First-principles data

r2SCAN+rVV10 predicts that V<sub>3</sub>(P<sub>2</sub>S<sub>6</sub>)<sub>2</sub> [C2] has a V 3d contribution to N(E<sub>F</sub>) in states per eV per V atom of 1.23, a P 3p contribution to N(E<sub>F</sub>) in states per eV per P atom of 0.015 and a S 3p contribution to N(E<sub>F</sub>) in states per eV per S atom of 0.083.